DFT results

r2SCAN run on V4O5(AsO4)2 [P1, No. 1] finished: elastic stiffness constant C44 = 70.5 GPa, elastic stiffness constant C55 = 65.0 GPa, elastic stiffness constant C66 = 81.9 GPa, elastic stiffness constant C14 = 2.7 GPa, elastic stiffness constant C15 = 4.5 GPa, elastic stiffness constant C16 = -21.6 GPa
r2SCAN run on Sc6Sn2O [Fm-3m] finished: bulk modulus = 85 GPa
r2SCAN run on Ca2Rh5B2Bi [P4/mbm, No. 127] finished: magnitude of C_Q(B) = 0.574 MHz, highest ν_NQR(B) = 0.325 MHz, bismuth electric field gradient (V_zz) = 43.2 ×10²¹ V/m², (V_xx − V_yy)/V_zz at the Bi site = 0.00, magnitude of C_Q(Bi) = 441 MHz, highest ν_NQR(Bi) = 73.5 MHz
r2SCAN run on Ge3(PO4)F3 [P1, No. 1] finished: average on-site IFC (Ge) = 206 N/m, average on-site IFC (P) = 995 N/m, average on-site IFC (O) = 336 N/m, average on-site IFC (F) = 92 N/m
PBEsol run on CdSnP2 chalcopyrite, +2.25% shear strain between [001] and [100] (remark: without LO-TO splitting) finished: maximum zone-center phonon frequency (no LO-TO splitting) = 340 cm⁻¹
r2SCAN+rVV10 run on Hg7BeSe8 [F-43m, No. 216] finished: E_form = -0.28 eV/atom
r2SCAN run on Ni5RhGa2 [Pbam, No. 55] finished: mean Ni Bader volume = 11.2 Å^3, mean Rh Bader volume = 15.3 Å^3, mean Ga Bader volume = 10.9 Å^3
r2SCAN+rVV10 run on C16H6O8Zn2 [C2/c] finished: zinc electric field gradient (V_zz) = -3.85 ×10²¹ V/m², (V_xx − V_yy)/V_zz at the Zn site = 0.83, magnitude of C_Q(Zn) = 11.4 MHz, highest ν_NQR(Zn) = 3.09 MHz
r2SCAN with spin–orbit coupling run on Bi3In3S8 [R-3m, No. 166] (remark: The undoped crystal's own electrons and holes change the coefficient by 10 μV/K or more up to 10²¹ per cm³ at 300 K, up to 10²¹ at 600 K and up to 10²¹ at 900 K, and the second set's often at heavier doping and lower temperature too. Those values, of which some even have their sign reversed, hang on the overlap, and on giving electrons and holes the same relaxation time. r2SCAN can close a real gap. HSE06 gives these bands no gap) finished: intrinsic σ/τ along the a axis at 300 K = 180 ×10¹⁸ per Ω m s, intrinsic σ/τ along the a axis at 600 K = 180 ×10¹⁸ per Ω m s, intrinsic σ/τ along the a axis at 900 K = 180 ×10¹⁸ per Ω m s, c-axis electrical conductivity per relaxation time σ/τ of the undoped material at 300 K = 110 ×10¹⁸ per Ω m s, c-axis electrical conductivity per relaxation time σ/τ of the undoped material at 600 K = 100 ×10¹⁸ per Ω m s, c-axis electrical conductivity per relaxation time σ/τ of the undoped material at 900 K = 100 ×10¹⁸ per Ω m s
SevenNet-0 (machine-learned potential) run on V6Al2C [Immm, No. 71] (remark: doubtful) finished: volume per atom = 13.1 A^3/atom
GFN1-xTB (tight binding) run on WMo2TiSe8 [P3m1, No. 156] (remark: doubtful: it relaxed to a cell whose proportions differ from the given one's by over 8%) finished: volume per atom = 19.5 A^3/atom
r2SCAN+U run on Mn2O(PO4) [C2/c, No. 15] finished: highest magnetic moment on any atom = 4.22 Bohr magnetons, saturation magnetization = 0.00 T, energy advantage of parallel spin alignment over the best alternative arrangement = -32 meV per magnetic atom
r2SCAN with HSE06 band edges run on La2(SeO3)3 [Pnma, No. 62], lanthanum-site hafnium finished: zero-phonon energy for hole capture at a centre of charge -1 = 2.62 eV, Franck–Condon shift for hole capture at charge -1 = 0.99 eV, ⟨ħω⟩ (h⁺ capture, initial q = -1) = 54 meV, classical activation energy for non-radiative capture of a hole by the defect with charge -1 = 0.67 eV, PL peak position for radiative hole capture by the -1 charge state = 1.63 eV, emission bandwidth at 300 K for hole capture by a center of charge -1 = 0.62 eV
r2SCAN run on Ca7Al3N2 [Cmmm, No. 65] finished: calcium 3d density of states at the Fermi energy per eV per calcium atom = 0.31, aluminum 3p density of states at the Fermi energy per eV per aluminum atom = 0.91, nitrogen 2p density of states at the Fermi energy per eV per nitrogen atom = 0.092
HSE06 run on RbK2BiSe3 [P2_13, No. 198] finished: calculated band gap E_g = 2.99 eV
PBEsol run on Cs2GeCl5I [I4mm, No. 107], +0.75% biaxial strain in the (110) plane finished: frequency of the lowest Γ-point optical mode (negative values denote imaginary frequencies) = 32.65 cm⁻¹
r2SCAN run on Ti8C4N3 [C2/m, No. 12] finished: volume per atom = 10.4 A^3/atom
r2SCAN+rVV10 run on In33.9Ge5.1O61 glass (remark: a learned potential made the glass; this method failed its lab check; its conductivities tend to be low) finished: 600 K thermal conductivity by the Allen-Feldman (AF) method = 0.847 W m⁻¹ K⁻¹
r2SCAN shifted to the HSE06 gap run on La2Ag2Ti3O10 [I4/mmm] finished: refractive index at 589 nm (E ⊥ c) = 2.28, refractive index at 589 nm for light polarized along c = 2.36
r2SCAN run on Sm8CoGa3 [P6_3mc, No. 186] finished: cobalt electric field gradient (V_zz) = 1.80 ×10²¹ V/m², (V_xx − V_yy)/V_zz at the Co site = 0.00, magnitude of C_Q(Co) = 18.3 MHz, highest ν_NQR(Co) = 3.93 MHz, gallium electric field gradient (V_zz) = 3.06 ×10²¹ V/m², (V_xx − V_yy)/V_zz at the Ga site = 0.88
r2SCAN with HSE06 band edges run on Li2GeO3 [Cmc2_1, No. 36], oxygen self-interstitial finished: zero-phonon energy for hole capture at a centre of charge -1 = 3.24 eV, Franck–Condon shift for hole capture at charge -1 = 2.25 eV, ⟨ħω⟩ (h⁺ capture, initial q = -1) = 27 meV, lower bound to the Huang-Rhys S factor for hole capture at a centre in charge state -1 = 84.6, classical activation energy for non-radiative capture of a hole by the defect with charge -1 = 0.11 eV, PL peak position for radiative hole capture by the -1 charge state = 0.99 eV
HSE06 run on bixbyite In2O3 [Ia-3], Mg on In's site next to a vacancy of In (remark: the host may rearrange around Mg_In–v_In(+1); the host may rearrange around v_In(+1)) finished: complex binding energy (Mg_In[0] + Va_In[+] → (Mg_In-Va_In)[+], positive = bound) = 1.10 eV
r2SCAN+rVV10 run on CdTe2 [Pa-3, No. 205] finished: volume per atom = 30.8 A^3/atom
r2SCAN+rVV10 run on Fm-3m Ir(111) on P63/mmc Pm(0001) finished: work of separation per unit area = 4.48 J/m², shortest interatomic distance across the interface = 2.60 angstrom, ΔΦ (Ir relative to Pm) = 2.23 eV
HSE06 with spin–orbit coupling run on Ba2NbN3 [C2/c], electrons finished: peak thermoelectric power factor per relaxation time at 300 K = 5.8 ×10¹⁰ W/(m K² s), peak thermoelectric power factor per relaxation time at 600 K = 12 ×10¹⁰ W/(m K² s), peak thermoelectric power factor per relaxation time at 900 K = 22 ×10¹⁰ W/(m K² s)
r2SCAN+rVV10 run on cubic LaNi2(100)/trigonal SrZn2As2(0001) finished: shortest interatomic distance across the interface = 2.41 angstrom, interfacial dipole energy = -1.74 eV
r2SCAN run on NbMnCoPt [Pmmm, No. 47] finished: CIELAB lightness L* = 83, CIE 1976 a* coordinate = 0.00, b* = 1, colour coordinate C* (CIELAB) = 1
r2SCAN run on Ca6RuO8 [Fm-3m, No. 225], neutral vacant oxygen site finished: change in net magnetic moment per vacancy = 0.00 Bohr magnetons
r2SCAN run on Mn5Co6Ga [Cmmm, No. 65] finished: E_form = -0.15 eV/atom
r2SCAN+rVV10 run on K2AgAuTe2 [P-6m2, No. 187] finished: volume per atom = 30.5 A^3/atom
r2SCAN run on LaNi2Al3 [Cmcm, No. 63] finished: La 5d electron count per atom (filled states) = 2.4, band center ε_5d − E_F of occupied La states = -2.18 eV, La 4f electron count per atom (filled states) = 0.2, band center ε_4f − E_F of occupied La states = -1.69 eV, Ni 3d electron count per atom (filled states) = 8.9, band center ε_3d − E_F of occupied Ni states = -2.23 eV
r2SCAN run on ScVO4 [P2/c, No. 13], at 300 K finished: upper cut-off frequency enclosing 50% of the integrated spectral thermal conductivity κ(ω) for 100 nm grains = 146 cm⁻¹, upper cut-off frequency enclosing 90% of the integrated spectral thermal conductivity κ(ω) for 100 nm grains = 507 cm⁻¹